We ran DFT-PBE on LaAg₃B₂ (P6/mmm) and found that its density of states within about 0.2 eV of the Fermi level is 0.510 states/eV per atom. When Ti₂RuAl (P4/mmm) (on the lattice of Ti2RuCu) is calculated with DFT (LDA), the density of states within about 0.2 eV of the Fermi level is 0.867 states/eV per atom and the mean Fermi velocity is 2.619 10⁵ m/s. We ran DFT-PBEsol on TiP-type zirconium monoarsenide (+1% biaxial strain in the (0001) plane) and found that its density of states within about 0.2 eV of the Fermi level is 0.316 states/eV per atom, its energy relative to the unstrained cell is 2.266 meV/atom and its mean in-plane stress, positive in tension is 1.766 GPa. When NaPb3 (Pm-3m) is calculated with PBE+D3(BJ), the density of states within about 0.2 eV of the Fermi level is 0.501 states/eV per atom. When α-yttrium dicarbide (-3% uniaxial strain along [001], other dimensions held) is calculated with DFT-r2SCAN, the density of states within about 0.2 eV of the Fermi level is 0.230 states/eV per atom, the mean Fermi velocity is 10.11 10⁵ m/s, the Drude plasma energy (mean over directions) is 7.189 eV, the Drude plasma energy (in the basal plane) is 6.467 eV, the Drude plasma energy (along c) is 8.449 eV and the resistivity times mean free path, ρλ (mean over directions) is 10.34 10⁻¹⁶ Ω m². We ran DFT-PBE on InAlSe₃ (P6₃/mmc) (remark: doubtful) and found that its density of states within about 0.2 eV of the Fermi level is 0.010 states/eV per atom. We ran RPBE+SOC on rock-salt zirconium monocarbide and found that its density of states within about 0.2 eV of the Fermi level is 0.146 states/eV per atom. When CdZn₂O₃ (I4/mmm) is calculated with DFT-PBEsol (remark: doubtful), the density of states within about 0.2 eV of the Fermi level is 0.013 states/eV per atom. When β-brass (CuZn) (at 12 GPa) is calculated with RPBE (remark: doubtful), the density of states within about 0.2 eV of the Fermi level is 0.244 states/eV per atom. When tungsten monoboride (WB) (P6̄m2) is calculated with optB88-vdW, the density of states within about 0.2 eV of the Fermi level is 0.891 states/eV per atom and the mean Fermi velocity is 4.069 10⁵ m/s. We ran WC on palladium (Pd) (at 8 GPa) and found that its density of states within about 0.2 eV of the Fermi level is 2.048 states/eV per atom, its mean Fermi velocity is 3.098 10⁵ m/s, its Drude plasma energy (mean over directions) is 7.743 eV and its resistivity times mean free path, ρλ (mean over directions) is 3.936 10⁻¹⁶ Ω m². Experiment gives Pd (Fm-3m) at ambient pressure a plasma energy of 5.5 eV. When the (010) surface of CoNiSi2 (Pmn21) (15.6 Å film) is calculated with DFT-r2SCAN, the density of states within about 0.2 eV of the Fermi level is 0.529 states/eV per atom. When TiTaC₂ (P4/mmm) is calculated with DFT-r2SCAN, the density of states within about 0.2 eV of the Fermi level is 0.281 states/eV per atom and the mean Fermi velocity is 7.198 10⁵ m/s. We ran DFT-PBE on Cu3Au-type NbIr₃ and found that its density of states within about 0.2 eV of the Fermi level is 0.401 states/eV per atom and its mean Fermi velocity is 5.961 10⁵ m/s. We ran optB88-vdW on a nanosheet of PbTl₂GeTe₂ (two layers, turned 180°, Te over Tl) and found that its density of states within about 0.2 eV of the Fermi level is 0.128 states/eV per atom and its binding energy of the two layers is 0.332 J/m². We ran DFT-r2SCAN on hexagonal close-packed metallic lithium and found that its density of states within about 0.2 eV of the Fermi level is 0.452 states/eV per atom and its mean Fermi velocity is 8.432 10⁵ m/s.